DFT results

Crystal; Symmetry; System; Method; Plasma energy ħω_p calculated with r2SCAN, including any SOC shift [eV]
Rh4Zn3Sn intermetallic; Im-3m; spin-orbit: if heavy; the bands' velocities (r2SCAN, with PBEsol's spin-orbit correction); 5.38
Ta2GaC MAX phase; P63/mmc; -; the bands' velocities (r2SCAN, with PBEsol's spin-orbit correction); 4.86